Calculated properties

TlAlPSb (space group P3m1)
functional: GGA-PBE
cell volume V: 115.7 Å³
number of atoms in the cell: 4

TeSe2 (space group P41212)
functional: r²SCAN
cell volume V (12 atoms): 382.8 Å³

MoSTe (space group F-43m)
functional: SevenNet-0 (machine-learned potential)
cell volume V: 1149 Å³
number of atoms in the cell: 48

CrTe2F (space group R-3m)
functional: GGA-PBEsol
cell volume V (hexagonal axes, 12 atoms): 296.2 Å³

Ti8Si2C3N3 (space group P-3m1)
functional: r²SCAN
cell volume V (Z = 1): 179.2 Å³

rock-salt strontium telluride
functional: r²SCAN+rVV10
cell volume V (Z = 4): 296.2 Å³
volume per atom: 37.03 Å³

Rb3Sm2ErTe6 (space group C2/m)
functional: r²SCAN+rVV10
cell volume V (Z = 2): 895.4 Å³

RaAs2O6 (space group P-31m)
functional: PET-MAD-S 1.6 (machine-learned potential)
cell volume V: 126.1 Å³
number of formula units Z: 1

Ge3Si5 (space group Pmm2)
functional: GFN1-xTB (tight binding)
cell volume V: 182.5 Å³
number of atoms in the cell: 8

Zn2AlNS2 (space group Cmc21)
functional: GGA-PBEsol
cell volume V (24 atoms): 382.9 Å³

wurtzite BAs (space group P63mc)
functional: GGA-PBEsol
cell volume V: 54.45 Å³
number of formula units Z: 2
volume per atom: 13.61 Å³

GeSeS (space group P21/c)
functional: HSE06+D3
cell volume V (Z = 4): 293.6 Å³

rock-salt titanium nitride (space group Fm-3m)
functional: GGA-PBE
cell volume V (Z = 4): 76.72 Å³
volume per atom: 9.590 Å³

SrPb(BO3)2 (space group R-3)
functional: r²SCAN
cell volume V (hexagonal axes, Z = 3): 379.2 Å³

ordered Ge0.5Si0.5C (space group P-6m2)
functional: PBE+D3(BJ)
cell volume V (4 atoms): 57.88 Å³

C6H4Cl2N2NiS (space group Pmma)
functional: r²SCAN+rVV10
cell volume V: 387.2 Å³
number of atoms in the cell: 32